DFT results

DFT-r2SCAN run on Ba2GeO4 (Ama2) (remark: without LO-TO splitting) finished: highest phonon wavenumber at q = 0 (without LO–TO splitting) = 742 cm-1
DFT-HSE06 run on glassy Al0.5N0.5, point defect Yb_Al (remark: this method failed its lab check in oxides; a learned potential made the glass) finished: site-to-site spread (1σ) of the (0/-1) transition level above the valence band maximum = 0.23 eV
DFT-r2SCAN run on (Gd0.125La0.875)2Sn2O7 (Fd-3m), configurationally random alloy finished: enthalpy of mixing = 0.6 meV/atom, interaction parameter of mixing Ω_mix = 0.029 eV per shared site, net spin magnetization = 0.00 μ_B/atom, density = 6.86 g cm⁻³, relative excess volume V^E/V_Vegard = 0.0 %
DFT-r2SCAN run on YZnGa2 (Cmcm) finished: density = 6.42 g cm⁻³, energy relative to the most stable decomposition products = 26 meV/atom, cohesion energy = 3.41 eV/atom, N(EF) = 0.28 per eV per atom
r2SCAN+rVV10 run on NaSmCl4 (P-1) finished: main component Vzz of the EFG tensor at Na = -0.23 ×10²¹ V/m², η of the EFG at Na = 0.66, modulus of the sodium nuclear quadrupole coupling e²Qq/h = 0.579 MHz, highest nuclear quadrupole resonance frequency of sodium = 0.309 MHz
DFT-r2SCAN run on monazite-type CaSeO4 finished: root-mean-square displacement of Ca along one axis at 298 K = 0.097 Å, root-mean-square displacement of Se along one axis at 298 K = 0.080 Å, root-mean-square displacement of O along one axis at 298 K = 0.114 Å
DFT-PBEsol run on Hf3AgB4Bi2 (P-6m2) finished: B0 = 104 GPa
r2SCAN+D3 run on amorphous As38Ge13Te49 (remark: a learned potential made the glass) finished: formation energy per atom = 0.088 eV/atom
mBEEF run on IrRhPt10 (I4/mmm), (001)-plane biaxial strain: -1.5% finished: average DOS within approximately ±0.4 eV of the Fermi level = 1.419 states/eV per atom
r2SCAN+rVV10 run on TaBr2F2 (Immm) finished: shear modulus μ = 12.7 GPa, E = 31.6 GPa, Poisson's ratio ν = 0.25, density = 5.94 g cm⁻³, bulk modulus B = 17.1 GPa, universal anisotropy factor AU = 2.7
r2SCAN+rVV10 run on Ho(OH)2Cl (P2_1/m), T = 300 K finished: third-order anharmonic force in classically sampled thermal configurations as a percent of the harmonic force = 18
DFT-r2SCAN run on Na6CaLaTe2 (P4/nmm) finished: ρ × λ = 36.6 10⁻¹⁶ Ω m², ρ × λ (best axis) = 26.8 10⁻¹⁶ Ω m², worst-axis ρλ product = 135.9 10⁻¹⁶ Ω m², current spin polarisation (positive for majority spin) = 0.00 %